Tm (0001) deposited on AlGaN2 (010) [wurtzite (10-10)]
functional: r²SCAN+rVV10
shortest film–substrate distance: 2.42 Å
interfacial dipole shift: -0.266 eV

columbite-type magnesium niobate, missing Mg atom, under the most favorable growth conditions for the defect
functional: r²SCAN with HSE06 band edges
remark: further charges may be stable
energy of defect formation with the Fermi level at the gap centre: 1.95 eV